First-principles data

Tl2Ba(SeO3)2 [R-3m] was studied in r²SCAN+rVV10 shifted to the HSE06 gap, where its refractive index at 589 nm (across c) equals 1.79 and its refractive index at 589 nm (along c) equals 1.72.
Pd2OF2 [I41/amd] was studied in r²SCAN shifted to the HSE06 gap, where its refractive index at 589 nm (across c) equals 2.04 and its refractive index at 589 nm (along c) equals 2.36.
Ba3Se4I2 [C2/c] was studied in r²SCAN+rVV10 shifted to the HSE06 gap, where its refractive index at 589 nm (at 36° from a) equals 2.21, its refractive index at 589 nm (along b) equals 2.44 and its refractive index at 589 nm (at 49° from c) equals 2.55.
Within r²SCAN shifted to the HSE06 gap, rubidium metaphosphate (RbPO3) [Pnma] is found to have a refractive index at 589 nm (along a) of 1.50, a refractive index at 589 nm (along b) of 1.53 and a refractive index at 589 nm (along c) of 1.52.
PuCsSiS4 [P-1] was studied in r²SCAN+rVV10 shifted to the HSE06 gap, where its refractive index at 589 nm (at 29° from c) equals 2.07, its refractive index at 589 nm (at 20° from b) equals 2.15 and its refractive index at 589 nm (at 14° from a) equals 2.19.
ordered Cd0.5Zn0.5CoF4 [Cmmm] was studied in r²SCAN+U shifted to the HSE06 gap, where its refractive index at 589 nm (along a) equals 1.55, its refractive index at 589 nm (along b) equals 1.54 and its refractive index at 589 nm (along c) equals 1.57.
CeRbSe2 [R-3m] was studied in r²SCAN+rVV10 shifted to the HSE06 gap, where its refractive index at 589 nm (across c) equals 2.15 and its refractive index at 589 nm (along c) equals 2.04.
ScCa2SbO6 [P21/m] was studied in r²SCAN shifted to the HSE06 gap, where its refractive index at 589 nm (at 3° from c) equals 1.94, its refractive index at 589 nm (nearly perpendicular to the bc plane) equals 1.94 and its refractive index at 589 nm (along b) equals 1.96.
Cs2TlPb2F7 [C2/m] was studied in r²SCAN shifted to the HSE06 gap, where its refractive index at 589 nm (along b) equals 1.73, its refractive index at 589 nm (at 23° from c) equals 1.75 and its refractive index at 589 nm (at 37° from a) equals 1.75.
Within r²SCAN shifted to the HSE06 gap, NaB15 [I212121] is found to have a refractive index at 589 nm (along a) of 3.19, a refractive index at 589 nm (along b) of 3.07 and a refractive index at 589 nm (along c) of 2.89.
Within r²SCAN shifted to the HSE06 gap, PdP2O6 [C2/c] is found to have a refractive index at 589 nm (at 30° from c) of 1.62, a refractive index at 589 nm (along b) of 1.75 and a refractive index at 589 nm (at 36° from a) of 1.77.
Experiment gives ZrO2 (P21/c) a refractive index of 2.2 (baddeleyite, at 589 nm). m-zirconium oxide was studied in r²SCAN shifted to the HSE06 gap, where its refractive index at 589 nm (at 9° from c) equals 2.10, its refractive index at 589 nm (along b) equals 2.18 and its refractive index at 589 nm (nearly perpendicular to the bc plane) equals 2.19.
Within r²SCAN shifted to the HSE06 gap, Ti2GdNaO6 [Pmn21] is found to have a refractive index at 589 nm (along a) of 2.32, a refractive index at 589 nm (along b) of 2.35 and a refractive index at 589 nm (along c) of 2.29.
When Sb2S3 (amorphous) is measured, the refractive index is 3.148 (at 633 nm, ellipsometry). Within r²SCAN+rVV10 shifted to the HSE06 gap, antimony(III) sulfide (Sb2S3) [P21/c] is found to have a refractive index at 589 nm (along b) of 3.05, a refractive index at 589 nm (nearly perpendicular to the bc plane) of 3.24 and a refractive index at 589 nm (at 4° from c) of 3.41.
Within r²SCAN+rVV10 shifted to the HSE06 gap, C4H4N4O8 [P-1] is found to have a refractive index at 589 nm (along a) of 1.66, a refractive index at 589 nm (at 24° from b) of 1.70 and a refractive index at 589 nm (at 29° from c) of 1.79.
MgCuNdSe3 [P21/m] was studied in r²SCAN shifted to the HSE06 gap, where its refractive index at 589 nm (at 26° from a) equals 2.88, its refractive index at 589 nm (along b) equals 3.04 and its refractive index at 589 nm (at 13° from c) equals 3.09.